r2SCAN run on LaPtN (P4/mmm, No. 123) finished: total spin moment per formula unit = 0.00 μB
revPBE+D3 run on MoPt2-type VPt2 finished: total spin moment per formula unit = 0.00 μB
r2SCAN run on AgRhTe4 (P2_1/c, No. 14) finished: total spin moment per formula unit = 0.00 μB
vdW-DF-cx run on Sr2LaFeO6 (Fm-3m) (remark: not the ground state) finished: total spin moment per formula unit = 3.0 μB
r2SCAN run on YHf2Co3 (P4/mmm, No. 123) finished: total spin moment per formula unit = 2.30 μB
PBE+U run on Bi2Mn2O7 (C2/m, No. 12) (remark: other calculations of this phase find no net moment) finished: total spin moment per formula unit = 8.83 μB
r2SCAN run on V5WCr4 (P4/mmm) finished: total spin moment per formula unit = 0.00 μB
r2SCAN+rVV10 run on LaGeBr (P-3m1, No. 164) finished: total spin moment per formula unit = 0.00 μB
PBEsol+SOC run on BaRu2Sn (R-3m, No. 166) (remark: another spin order may be lower) finished: total spin moment per formula unit = 0.94 μB
r2SCAN run on Fe4Co5Ga (C2/m, No. 12) finished: total spin moment per formula unit = 19.98 μB
r2SCAN run on CuAu-ordered Ga2AsP (P-4m2, No. 115) finished: total spin moment per formula unit = 0.00 μB
TPSS run on BaNi2P2O8 (R-3) finished: total spin moment per formula unit = 0.00 μB
r2SCAN run on NaBr (P6_3/mmc, No. 194) finished: total spin moment per formula unit = 0.00 μB
PBEsol run on CeSbTe (P4/nmm, No. 129) (remark: other calculations of this phase find no net moment) finished: total spin moment per formula unit = 0.59 μB
HSE06 run on MgAu2TiO4 (C2/m, No. 12) finished: total spin moment per formula unit = 0.00 μB
PBEsol run on FeMn (Pm-3m) (remark: other calculations of this phase find no net moment) finished: total spin moment per formula unit = 3.07 μB
LDA run on MgYCo4 (F-43m, No. 216) finished: total spin moment per formula unit = 4.46 μB
r2SCAN+rVV10 run on OF2 (Imm2, No. 44) finished: total spin moment per formula unit = 0.00 μB
r2SCAN run on MoReBC (P3m1, No. 156) finished: total spin moment per formula unit = 0.00 μB
r2SCAN run on wulfenite (PbMoO4) finished: total spin moment per formula unit = 0.00 μB
revPBE+D3 run on CsCl-type ZrIr finished: total spin moment per formula unit = 0.00 μB
r2SCAN run on Li9Ta11N16 (R-3m, No. 166) finished: total spin moment per formula unit = 0.00 μB
r2SCAN+rVV10 run on Tl4Y3NpSe8 (R-3m, No. 166) finished: total spin moment per formula unit = 4.0 μB
PBEsol run on LiSr2Rh3 (R-3m) (remark: the magnetic order is undecided) finished: total spin moment per formula unit = 0.00 μB